gallium nitride (Fmm2)
functional: rev-vdW-DF2
unit cell volume: 110.1 Å³
number of formula units Z: 4
volume per atom: 13.76 Å³

chromium disulfide (Pa-3)
functional: TM
unit cell volume (12 atoms): 184.7 Å³

Ag2HgS2Se2Sn (Fmm2)
functional: BEEF-vdW
unit cell volume (Z = 4): 900.0 Å³

Te4V3 (R-3)
functional: r2SCAN meta-GGA
unit cell volume (hexagonal axes, Z = 6): 1027 Å³

lithium oxide (P42/mnm)
functional: PET-MAD-S 1.6 (machine-learned potential)
unit cell volume (Z = 2): 56.11 Å³
volume per atom: 9.352 Å³

CdSiTe3 (I-42d)
functional: r²SCAN+rVV10
unit cell volume (40 atoms): 1339 Å³

BaNi2O6Pt (P312)
functional: r2SCAN meta-GGA
unit cell volume: 143.5 Å³
number of atoms in the cell: 10

AlMgZn4 (Immm)
functional: r2SCAN meta-GGA
unit cell volume (Z = 2): 192.7 Å³

Hf3N4Nb (P-6m2)
functional: DFT-LDA
unit cell volume: 87.09 Å³
number of formula units Z: 1

GdI6K3 (C2)
functional: r²SCAN+rVV10
unit cell volume (20 atoms): 927.2 Å³

CoV5 (P4/mmm)
functional: HSE06 hybrid DFT
unit cell volume (Z = 1): 74.52 Å³
volume per atom: 12.42 Å³

Sc2HfN2 (Immm)
functional: r²SCAN+rVV10
unit cell volume (Z = 2): 138.3 Å³

zinc-blende indium phosphide (F-43m)
functional: rSCAN
unit cell volume: 204.6 Å³
number of formula units Z: 4

Cd5ZnSe5Te (Pmm2)
functional: DFT-LDA
unit cell volume (Z = 1): 329.6 Å³

InPt2Sc (P4/mmm)
functional: MS-PBEl
unit cell volume (Z = 1): 70.40 Å³
volume per atom: 17.60 Å³

Hf2TiTe6 (C2/m)
functional: rev-vdW-DF2
unit cell volume: 537.6 Å³
number of atoms in the cell: 18